Calculated properties

TiCu2Al (space group Fm-3m, #225), Nb dopant on a Cu site (Nb_Cu), sublattice concentration 1/16; vdW-DF3-opt1 (remark: doubtful: it includes the strain energy of another functional's geometry); substitution energy E_sub: 1.28 eV
rhombohedral BiAlO3 (space group R3c, #161), biaxially strained by +1.6% in the (11-20) plane; DD-RSH-CAM; calculated minimum vertical band gap: 5.151 eV
TlAgSn2Cl6 (space group P1, #1); HSE06; calculated bandgap energy: 3.44 eV
NaCuF4 (space group Cmc21, #36); r2SCAN; average volume per atom: 12.3 Å³/atom
Na5Hf2F13 (space group C2/m, #12), Sc dopant on a Hf site (Sc_Hf); r²SCAN with HSE06 band edges (remark: further charges may be stable); E_ZPL (electron capture, initial charge 0): 5.55 eV; reorganisation energy λ for electron capture by a centre of charge 0: 2.75 eV; mean energy of the phonons coupled to electron capture by a center of charge 0: 58 meV; lower bound on the Huang–Rhys factor S for electron capture in charge state 0: 47.5; classical electron capture barrier for charge state 0: 0.71 eV; emission maximum assuming radiative electron capture by a center of charge 0: 2.80 eV
NiWO4 (space group P2/c); Boltzmann equation in the hybrid HSE06; wave-like tunneling fraction of κ_L at 300 K from the Boltzmann transport equation with HSE06: 3.89 %; HSE06-BTE average phonon linewidth normalized by frequency at 300 K: 1.76 %
Fe3O4 (space group C2/m, #12); r²SCAN+U; E: 165 GPa [lab value: Fe3O4 (cubic, Fd-3m): Young's modulus 230 GPa (293 K, polycrystal average from single-crystal data)]
CaCr2HfO6 (space group R3, #146); HSE06; largest absolute integrated magnetization in any Cr atomic sphere: 2.46 Bohr magnetons
HfSiSe (space group P4/nmm, #129); r2SCAN; 11 component of the elastic stiffness tensor in Voigt notation: 240 GPa; 12 component of the elastic stiffness tensor in Voigt notation: 55.8 GPa; 13 component of the elastic stiffness tensor in Voigt notation: 33.1 GPa; 33 component of the elastic stiffness tensor in Voigt notation: 19.7 GPa; 44 component of the elastic stiffness tensor in Voigt notation: 44.4 GPa; 66 component of the elastic stiffness tensor in Voigt notation: 105 GPa
amorphous Si67Y26Ti7 oxide; HSE06 (remark: a learned potential made the glass); calculated band gap including tail states: 5.104 eV
Bi2Si2O7 (space group C2/m), interstitial O, in the growth that favours it most; r²SCAN with HSE06 band edges; E_form (E_F at midgap): 1.32 eV
FeSb2O6 (space group P42/mnm); r²SCAN+U; relative change in cell parameter a (%) for a relative volume change of 1%: 0.40; linear strain along c (%) per 1% increase in volume: 0.20
Au2S (space group Pn-3m); r2SCAN (remark: without LO-TO splitting); highest optical phonon frequency at Γ: 399 cm^-1
MgNi5P2 (space group Immm, #71); r2SCAN; magnetic moment: 0.00 μB/atom
zinc-blende GaSb, [001], [110] shear strain component = +3.6%; r2SCAN; average nearest-neighbor distance ⟨d_NN⟩: 2.635 Å; shortest bond length from Sb to its first coordination sphere: 2.635 Å; first-shell Sb bond distance (max.): 2.677 Å
BaGa2As2 (space group P21/c, #14), for T = 300 K; r²SCAN+rVV10; lattice thermal conductivity (κ_l) along [100]: 2.1 W/mK; b-axis lattice thermal conductivity: 2.3 W/mK; lattice thermal conductivity along the c axis: 2.9 W/mK
Y6PtSe3S2 (space group C2/m, #12); r2SCAN; real part of the relative permittivity at 633 nm: -2.9; dielectric loss factor ε″ at 633 nm wavelength: 6.9
YAgSi (space group P-62m, #189); HSE06 + SOC; undoped thermopower S at 300 K with relaxation time inversely proportional to the DOS: -27 uV/K; undoped thermopower S at 600 K with relaxation time inversely proportional to the DOS: -29 uV/K; undoped thermopower S at 900 K with relaxation time inversely proportional to the DOS: -22 uV/K
MnFeCo6 (space group Amm2), (100) surface; r2SCAN; E_surf: 2.44 J/m²
Pb2Cu10O4(SeO3)4Cl7 (space group Cm, #8); r²SCAN+U+rVV10; magnetic transition temperature (MFA): 127 K; Curie-Weiss temperature θ_CW: -48 K; magnon bandwidth W: 63 meV
Fe2CoGe (space group P4/mmm, #123); PET-OMat-S (machine-learned potential); frequency of the lowest Γ-point optical mode (negative values denote imaginary frequencies): 150.5 cm^-1
Li2CdSnTe3Se (space group Cm, #8); r2SCAN; frequency of the lowest Γ-point optical mode (negative values denote imaginary frequencies): 43.04 cm^-1
CaHg3Cl8 (space group Cm, #8); r²SCAN+rVV10; electron occupation of the 5d subshell per mercury atom: 10; centre of gravity of the occupied Hg 5d states with respect to the top of the valence band: -5.31 eV; electron occupation of the 3p subshell per chlorine atom: 5.6; centre of gravity of the occupied Cl 3p states with respect to the top of the valence band: -1.69 eV
CuAlS2 (space group P-4m2, #115), Al on the S site (Al_S), optimal growth conditions for forming the defect; r²SCAN with HSE06 band edges; formation energy (charge +2, Fermi level at VBM): 4.00 eV; formation energy (charge +1, Fermi level at VBM): 3.45 eV; formation energy (charge 0, Fermi level at VBM): 4.58 eV; formation energy (charge -1, Fermi level at VBM): 6.22 eV; formation energy (charge -2, Fermi level at VBM): 9.32 eV
RhPd2In6 (space group P-3m1, #164); r2SCAN; Fermi-level density of states: 0.42 per eV per atom
PbHfN2 (space group P4/nmm); LDA (remark: doubtful: it includes the strain energy of another functional's geometry); enthalpy of formation: -1.03 eV/atom
La2Pd2O5 (space group P42/m, #84); r2SCAN; ΔE_hull: 0.0 meV/atom; energy of cohesion: 5.76 eV/atom; ρ: 7.48 g/cc [lab value: density 7.555 g/cm³ (powder, X-ray)]
CsCl-type NiMn; OFR2; magnetic moment: 2.23 μB/atom
GaAlTe3 (space group Cc), Si on Ga's site; HSE06; transition level (+/-) above E_v: 1.11 eV; transition level (+/-) below E_c: 0.29 eV
TlPdBr3 (space group C2/c); r²SCAN+rVV10; zz component of the Tl electric-field-gradient tensor in its principal axis system: 9.78 ×10²¹ V/m²; Tl quadrupolar asymmetry parameter η_Q: 0.58
NbTeCl3OF4 (space group Cm, #8); at 0 K, r²SCAN+rVV10; largest component of the clamped Pockels tensor: 16.29 pm/V; maximum clamped electro-optic figure of merit n³r: 94.7 pm/V; maximum clamped electro-optic figure of merit n³r/ε (ε along the field): 13.99 pm/V
CaCrO4 (space group I41/amd), electrons; HSE06 + SOC; Seebeck coefficient at 300 K and a carrier concentration of 1e+18 cm⁻³: -529 uV/K; Seebeck coefficient at 300 K and a carrier concentration of 1e+19 cm⁻³: -333 uV/K; Seebeck coefficient at 300 K and a carrier concentration of 1e+20 cm⁻³: -152 uV/K; Seebeck coefficient at 300 K and a carrier concentration of 1e+21 cm⁻³: -42 uV/K